DFT results

When a (101̄1) slab of LaScNi₂Ga₂ (P3̄m1, No. 164) (Ni-terminated, with Ga beneath) is calculated with r²SCAN, the work function is 3.67 eV.
When a (100) slab of RuCuZn₂ (I4/mmm, No. 139) is calculated with r²SCAN, the work function is 4.48 eV.
We ran r2SCAN+rVV10 on a (102) slab of Ag₂CuGeSe₄ (I4̄2m, No. 121) and found that its work function is 5.49 eV.
We ran r²SCAN on a (101̄4) slab of 3R-CaSi₂ (Si-terminated, with Ca beneath) and found that its work function is 3.26 eV.
We ran r²SCAN on a (010) slab of Sc₇Te (Cmcm, No. 63) (terminated by 2 Sc, with Sc₂Te beneath) and found that its work function is 3.45 eV.
We ran r²SCAN on a (010) slab of Tm₂AlSi₂ (Immm, No. 71) and found that its work function is 4.36 eV.
We ran GGA-PBEsol on a (110) slab of V₅Cr₃ (P4/mmm, No. 123) (10.2 Å film) and found that its work function is 4.86 eV.
When a (010) slab of La₈AgCu₂ (C2/m, No. 12) (7.7 Å film) is calculated with N12, the work function is 2.61 eV.
When a (010) slab of Ba₇Al₄Ge₉ (Fmm2, No. 42) (terminated by a half-occupied layer of Ba, with Al beneath) is calculated with r²SCAN, the work function is 2.50 eV.
When the (100) surface of CaMoO3 (Pnma) (ending in 2 O over Ca) is calculated with r²SCAN, the work function is 3.71 eV.
When a (211) slab of LuNi₄P₂ (P4₂/mnm, No. 136) (no spin) is calculated with r²SCAN, the work function is 4.34 eV.
We ran r²SCAN on the (001) surface of MnCo5Al4 (P4/mmm) (ending in Al over Co) and found that its work function is 3.67 eV.
We ran r²SCAN on a (011̄5) slab of MnPt₂Al₄ (R3̄m, No. 166) and found that its work function is 4.39 eV.
When a (101̄1) slab of MgZr₃C₂ (P6₃/mmc, No. 194) (terminated by Zr (out of MgZrC), with C, Mg (out of MgZrC), Zr, Zr, ZrC (out of MgZrC) and C beneath) is calculated with r²SCAN, the work function is 3.16 eV.
We ran r²SCAN on the (100) surface of Li23Sr6 (Fm-3m) (ending in half a plane of Li over 4 Li and Sr) and found that its work function is 2.92 eV.
When the (100) surface of Ca6ZnGa (I4/mmm) (7.8 Å film) is calculated with r²SCAN, the work function is 2.97 eV.
We ran GGA-PBEsol on a (001) slab of ZrFe₄Si₂ (P4₂/mnm, No. 136) (5.5 Å film) and found that its work function is 4.69 eV.
When the (103) surface of YZrAs (I4/mmm) (ending in As over Y) is calculated with r²SCAN, the work function is 3.90 eV.
We ran r²SCAN on a (011̄2) slab of MgZn₃ (R3̄m, No. 166) (terminated by 3 Zn, with Mg beneath) and found that its work function is 4.25 eV.
We ran r2SCAN-L on a (112̄0) slab of CaZnPb (P6₃mc, No. 186) (11.8 Å film) and found that its work function is 3.60 eV.
When a sheet of Na2TcI6 (R-3) (2 layers) is calculated with r²SCAN, the work function is 6.09 eV.
We ran r2SCAN+rVV10 on a (100) slab of CaSnP (P4/nmm, No. 129) (CaSnP-terminated, with CaSnP beneath) and found that its work function is 3.81 eV.
When a 2D slab of HfBiTe (R3̄m, No. 166) (3 layers) is calculated with optB88-vdW, the work function is 4.83 eV.
We ran r2SCAN+SOC on a (110) slab of Ti₂RuAu (P4/mmm, No. 123) (10.7 Å film) and found that its work function is 4.33 eV.
We ran GGA-PBEsol on a (101̄0) slab of Zr₂Si (P6̄2m, No. 189) (19.0 Å film) and found that its work function is 3.68 eV.
When a (100) slab of BaLa₅Te₈ (I4̄, No. 82) (Te-terminated, with 2 La beneath) is calculated with r2SCAN+rVV10, the work function is 2.94 eV.
We ran GGA-PBEsol on a (110) slab of PtCu₂Al (F4̄3m, No. 216) (6.3 Å film) and found that its work function is 4.96 eV.
We ran r²SCAN on a (101̄0) slab of Li₄Ba (P6₃/mmc, No. 194) (terminated by 2 Ba, with 2 Ba beneath) and found that its work function is 2.26 eV.
When a (010) slab of WAl₄ (Cm, No. 8) (W-terminated, with Al beneath) is calculated with r²SCAN, the work function is 4.42 eV.
When a (011̄5) slab of Sc₃B₄S (R3̄m, No. 166) is calculated with r²SCAN, the work function is 3.53 eV.
We ran r²SCAN on a (100) slab of MgIn₈ (I4/mmm, No. 139) (terminated by a half-occupied layer of MgIn₂, with 3 In beneath) and found that its work function is 3.86 eV.
We ran r²SCAN on a (031) slab of Zr₃O (Imma, No. 74) and found that its work function is 3.93 eV.